Compound & Symmetry & Method & Unit-cell volume (18 atoms) [Å³] \\
\hline
Hf2Zr4MnSn2 & Amm2 & r²SCAN & 381.7 \\